| formula | symmetry | functional | result |
|---|---|---|---|
| TlBi3O4Cl2 | Amm2 | r2SCAN | conventional cell volume (Z = 2) 402.8 Å³; volume per atom 20.14 Å³ |
| MoS4W | P-6m2, No. 187 | PET-MAD-S 1.6+D3(BJ) (machine-learned potential) | cell volume V 107.4 Å³; number of formula units Z 1 |
| SnW3 | Pm-3n, No. 223 | r2SCAN | volume of the conventional unit cell 133.5 Å³; number of formula units Z 2 |
| Nb3W5 | Im-3m, No. 229 | PBE | unit-cell volume 269.3 Å³; number of formula units Z 2 |